formula, space group, theory, result
cubic InTh4S3, Pm-3m, r2SCAN, volume of the unit cell 208.0 Å³; number of atoms in the cell 8
cubic Ba3Mo4O12, Im-3m, r²SCAN+rVV10, volume of the unit cell 503.5 Å³; number of formula units Z 2; volume per atom 13.25 Å³
Pb5CdSn2S8, Cm, PET-OMat-S (machine-learned potential), volume of the unit cell (32 atoms) 829.3 Å³; volume per atom 25.92 Å³
hexagonal Li6CoPb2, P-62m, PBEsol, volume of the unit cell (Z = 1) 161.8 Å³
tetragonal PtAl4Sn, P4/mmm, r²SCAN+rVV10, volume of the unit cell 117.5 Å³; number of atoms in the cell 6
rhombohedral Mg15ZrTi16O48, R3, r2SCAN, "volume of the unit cell (hexagonal axes, Z = 3) 2467 Å³"
Ni3Cu2Ga, Cmmm, PET-OMat-S (machine-learned potential), volume of the unit cell 138.5 Å³; number of formula units Z 2
fergusonite lutetium orthotantalate, C2/c, r²SCAN+rVV10, volume of the unit cell 281.0 Å³; number of atoms in the cell 24
trigonal In2SeS, P3m1, HSE06+D3, volume of the unit cell 227.7 Å³; number of atoms in the cell 8
tetragonal Zn4LaCd, P4/mmm, PBEsol, volume of the unit cell (Z = 1) 111.4 Å³
Ru2IrCo4, Cm, PBEsol, volume of the unit cell (14 atoms) 167.5 Å³
tetragonal Zn5S4Te, I-4m2, Stillinger-Weber (force field), volume of the unit cell 433.6 Å³; number of atoms in the cell 20